Simulation summary

DFT-r2SCAN gives MgHgS2 (No. 26) an effective mass of electrons of 0.21 m0.

DFT-r2SCAN predicts that ScTaB4 (No. 71) has an imaginary part of the dielectric constant due to interband transitions at 3 eV of 14 and an imaginary part of the dielectric constant due to interband transitions at 5 eV of 8.8.

r2SCAN+rVV10 predicts that ZnTe(110)/InAs(110) has a work of separation W_sep of 1.11 J/m^2, a shortest nearest-neighbour distance across the interface of 2.42 Å and a dipole-induced potential shift at the interface of 0.0911 eV.

DFT-HSE06 predicts that Pt2TeSe (No. 160) has a calculated energy band gap of 0.0 eV.